DFT results

At the r2SCAN+SOC level, BiAg5F8 (I-4m2) (remark: The holes are so heavy that they may hop rather than move in bands, which the calculation assumes) shows an undoped Seebeck coefficient at 900 K in the density-of-states scattering model of -1016 uV/K.
According to r2SCAN+SOC, Ga7AlSb8 (F-43m) (remark: The undoped crystal's own electrons and holes change the coefficient by 10 μV/K or more up to 10¹⁸ per cm³ at 600 K and up to 10¹⁹ at 900 K, and the second set's often at heavier doping and lower temperature too. Those values, of which some even have their sign reversed, hang on the gap, and on giving electrons and holes the same relaxation time. r2SCAN usually makes a gap too narrow. HSE06 gives these bands a gap of 0.76 eV) has an undoped Seebeck coefficient at room temperature in the density-of-states scattering model of -598 uV/K, an undoped Seebeck coefficient at 600 K in the density-of-states scattering model of -298 uV/K and an undoped Seebeck coefficient at 900 K in the density-of-states scattering model of -199 uV/K.
According to HSE06+SOC, BiS2 (C2/m) has an undoped Seebeck coefficient at 600 K in the density-of-states scattering model of -482 uV/K and an undoped Seebeck coefficient at 900 K in the density-of-states scattering model of -260 uV/K.